HSE gives Li2VWO6 in P1, triclinic a maximum absolute local magnetic moment on V (atomic-sphere integration) of 0.72 μB.

r2SCAN+rVV10 gives SrPdBi2 in P4/nmm, tetragonal an intraband plasma frequency of 5.05 eV, an rms band velocity at the Fermi level of 7.16 ×10⁵ m/s, a product of electrical resistivity ρ and carrier mean free path λ of 15.9 ×10⁻¹⁶ Ω m², a lowest free-carrier plasma energy of 1.84 eV, a Drude plasma energy (maximum over directions) of 6.05 eV and a resistivity scaling figure of merit ρλ for the best axis of 11.5 ×10⁻¹⁶ Ω m².

r²SCAN gives Pd3Zn8 in C2/m, monoclinic an interband contribution to ε2 at 0.5 eV of 85, an interband contribution to ε2 at 0.75 eV of 56, an interband contribution to ε2 at 1 eV of 28, an interband contribution to ε2 at 1.25 eV of 17, an interband contribution to ε2 at 1.5 eV of 16 and an interband contribution to ε2 at 2 eV of 14.

r²SCAN gives TaSb2 in I4/mcm, tetragonal a formation energy per atom of -0.06 eV per atom.

r²SCAN gives amorphous Zr3Mo (remark: a learned potential made the glass; this method failed its lab check) a combined electronic and vibrational thermal conductivity at 600 K of 11.6 W/mK.

PET-OMat-S (machine-learned potential) predicts that HfAuCuZn in F-43m, cubic has a lowest q = 0 optical phonon frequency ν_opt (minus sign if imaginary) of 102.0 cm⁻¹.

r²SCAN gives KBe2InF8 in C2/m an electron mass parallel to the b-axis of 0.77 m_0, an electron effective mass me* at 2° from a of 0.84 m_0 and an electron effective mass at 2° from the normal to the ab plane of 1.5 m_0.

r2SCAN+rVV10 predicts that Rb2CuTe2 in C2/m, monoclinic has a copper electric field gradient (Vzz) of 3.04 ×10²¹ V/m², an electric field gradient asymmetry η at the copper nucleus of 0.15, an abs(CQ) for Cu of 16.2 MHz and a position of the highest-frequency peak in the copper NQR spectrum of 8.11 MHz.